Task: estimate the TASK result for rhombohedral InSiAsSe [R3m].
Answer: calculated excess of the least direct gap over the band gap in TASK 0.38 eV